Within GGA-PBEsol, orthorhombic BaCa2Sn [Cmcm] is found to have a conventional cell volume of 610.9 Å³ and a number of atoms in the cell of 16.
Within r2SCAN+U+rVV10, triclinic CuNi4O5 [P-1] is found to have a conventional cell volume of 91.30 Å³ and a number of atoms in the cell of 10.
MgZnS2 [Pmn21] was studied in r²SCAN, where its conventional cell volume equals 168.8 Å³ and its number of formula units Z equals 2.
Within r²SCAN, cubic Al9Ga6RuSc16 [Fm-3m] is found to have a conventional cell volume of 2401 Å³ and a number of formula units Z of 4.
Within HSE12s, tetragonal Al4Cu3Ru [P4/mmm] is found to have a conventional cell volume of 105.3 Å³ and a number of atoms in the cell of 8.
Within r2SCAN+rVV10+SOC, monoclinic TaTiW2 [C2/m] is found to have a conventional cell volume (Z = 2) of 130.3 Å³ and a volume per atom of 16.29 Å³.
tetragonal N2STh2 [I4/mmm] was studied in SevenNet-0+D3(BJ) (machine-learned potential), where its conventional cell volume equals 195.4 Å³ and its number of atoms in the cell equals 10.
Within GGA-PBE, trigonal CsRhS6Sn2 [P-31m] is found to have a conventional cell volume of 307.2 Å³ and a number of atoms in the cell of 10.
monoclinic Na2O3Sn [C2/c] was studied in HSE, where its conventional cell volume (Z = 8) equals 578.9 Å³ and its volume per atom equals 12.06 Å³.
trigonal AgAuBa6Pt [P-31c] was studied in r²SCAN, where its conventional cell volume (Z = 2) equals 861.7 Å³.
Within GGA-PBEsol, chalcopyrite As2SnZn [I-42d] is found to have a conventional cell volume of 400.2 Å³, a number of formula units Z of 4 and a volume per atom of 25.01 Å³.
orthorhombic FeGe5Nd2Ni2 [Ibam] was studied in GGA-PBE, where its conventional cell volume (Z = 4) equals 694.4 Å³.